Computed values

intermetallic TaNbPd4 (Pmmm) / PET-OMAD-S (machine-learned potential) / volume of the conventional unit cell: 91.65 Å³ / number of formula units Z: 1
hafnium copper silicide HfCuSi2 (P4/nmm) / r²SCAN+SOC / volume of the conventional unit cell: 120.3 Å³ / number of atoms in the cell: 8